At the GGA-PBEsol level, the Te$_\text{Se}^{×}$ defect (site 2 of 3) in triclinic Pb$_{4}$Sn$_{2}$Se$_{3}$Te$_{3}$ (space group P1) (24-site supercell) shows a mean radial shift ⟨Δr⟩ of the defect's first neighbours (negative if inward) of 0.095 Å and a maximum host-atom displacement Δr$_{max}$ of 0.134 Å. According to r²SCAN, the Vac$_\text{Pt}^{×}$ defect (site 1 of 5) in tetragonal ordered Ta$_{0.5}$Nb$_{0.5}$Pt$_{7}$ (space group P4/mmm) (32-site supercell) has a mean radial shift ⟨Δr⟩ of the defect's first neighbours (negative if inward) of -0.032 Å and a maximum host-atom displacement Δr$_{max}$ of 0.063 Å. According to r²SCAN, a neutral Mg vacancy in Mg2Rh2Al (space group P4/mbm) (40-atom cell) has a mean radial shift ⟨Δr⟩ of the defect's first neighbours (negative if inward) of -0.015 Å and a maximum host-atom displacement Δr$_{max}$ of 0.197 Å.